cubic PtAl(100)/cubic RbI(100) interface by r2SCAN+rVV10 (remark: this method failed a lab check: work of separation) -> ideal work of separation (W_sep) 0.43 J m-2
Pnma NiGe(101) on P4/mmm Ca3BN3(110) by r2SCAN+rVV10 (remark: this method failed a lab check: work of separation) -> ideal work of separation (W_sep) 1.40 J m-2
cubic AuZn(111)/trigonal BaMg2As2(0001) interface by r2SCAN+rVV10 (remark: this method failed a lab check: work of separation) -> ideal work of separation (W_sep) 1.79 J m-2
cubic TaC(100)/monoclinic ZrSe3(001) interface by r2SCAN+rVV10 (remark: this method failed a lab check: work of separation) -> ideal work of separation (W_sep) 0.90 J m-2
Fm-3m Na2Se(111) on Pnma SrZrO3(010), fit 2 by r2SCAN+rVV10 -> ideal work of separation (W_sep) 0.988 J m-2, smallest cross-interface atomic separation 2.22 angstrom, interface dipole -0.462 eV
cubic CaTe(100)/spinel Ag2MoO4(110) interface, coincidence cell 2 by r2SCAN+rVV10 -> ideal work of separation (W_sep) 1.01 J m-2, smallest cross-interface atomic separation 2.28 angstrom, interface dipole -1.12 eV
rhombohedral RbHoO2(0001)/hexagonal BN(0001) interface by r2SCAN+rVV10 -> ideal work of separation (W_sep) 0.190 J m-2, smallest cross-interface atomic separation 3.68 angstrom, interface dipole -0.0539 eV
TiSi2(021) (Cmcm)/cubic CdSe(110) interface by r2SCAN+rVV10 (remark: this method failed a lab check: work of separation) -> ideal work of separation (W_sep) 0.80 J m-2